r2SCAN gives SnAlPd$_4$Mn$_2$ (space group R-3m) an absolute value of eQV_zz/h at the aluminum nucleus of 1.17 MHz, a max. NQR freq. (Al) of 0.350 MHz, a principal component of the electric field gradient at the tin site of -0.55 ×10²¹ V/m² and an asymmetry parameter η of the Sn EFG tensor of 0.00. rev-vdW-DF2 predicts that AsCl3 (space group R-3) (at 6 GPa) has a min. optical phonon freq. at Γ (imag. as negative) of 67.94 cm⁻¹. r2SCAN gives RhZnCa$_2$O$_6$ (space group P2$_1$/c) a mean Bader effective charge Q$_B$ of Ca of 1.61 e, a mean Bader effective charge Q$_B$ of Zn of 1.42 e, a mean Bader effective charge Q$_B$ of Rh of 1.96 e and a mean Bader effective charge Q$_B$ of O of -1.10 e. HSE06 predicts that PtCoNd$_2$O$_6$ (space group P2$_1$/c) (remark: 4f moments left out) has a largest unsigned sphere-projected magnetic moment among cobalt sites of 2.57 μ_B. HSE06 gives a Na vacancy defect (VNa) in C$_2$H$_8$NNaO$_6$P$_2$ (space group P-1) (remark: further charges may be stable) a (1−/0) charge transition level above the VBM of 0.85 eV and a (1−/0) charge transition level below the CBM of 6.38 eV. DD-RSH-CAM predicts that ordered Mg$_{0.5}$Hg$_{0.5}$Se (space group R-3m) has a theoretical minimum direct energy gap of 2.444 eV. HSE06 predicts that Zr$_2$Hf (space group P6/mmm) (remark: doubtful: it includes the strain energy of another functional's geometry) has a ΔE$_f$ of 0.0 eV per atom. r2SCAN gives cadmium silicon phosphide (space group I-42d) an electron occupation of the 4d subshell per cadmium atom of 10, an occupied Cd 4d band center relative to the valence band maximum of -8.27 eV, an electron occupation of the 3p subshell per silicon atom of 2.4, an electron occupation of the 3p subshell per phosphorus atom of 4.1 and an occupied P 3p band center relative to the valence band maximum of -2.78 eV. r2SCAN with HSE06 band edges predicts that a Mg vacancy defect (VMg) in olivine-type Mg$_2$SiS$_4$ (space group Pnma) (4c site (0.23, 0.25, 0.49), most favorable growth conditions for this defect) (remark: further charges may be stable) has a charge-state +2 formation energy (E$_F$ at the VB maximum) of 1.15 eV, a charge-state 0 formation energy (E$_F$ at the VB maximum) of 2.39 eV, a charge-state -1 formation energy (E$_F$ at the VB maximum) of 3.31 eV and a charge-state -2 formation energy (E$_F$ at the VB maximum) of 4.70 eV. r2SCAN gives a randomly substituted solid solution of Cu$_x$Ag$_{1-x}$AlSe$_2$ (x = 0.5) (space group I-42d) a ΔE$_f$ of -0.7 eV per atom. PET-OMat-S (machine-learned potential) predicts that orthorhombic barium disilicide (space group Pnma) (uniaxial strain ε = +1% along [001]) has an energy difference ΔE with respect to the unstrained lattice of 0.383 meV/atom and a σ$_{uniaxial}$ (tensile > 0) of 0.417 GPa. HSE06 predicts that a Pt atom occupying a Ni lattice site (PtNi) in Ni$_2$Ir (space group I4/mmm) (sublattice concentration 1/18) has an average DOS within approximately ±0.4 eV of the Fermi level of 0.920 states/eV per atom.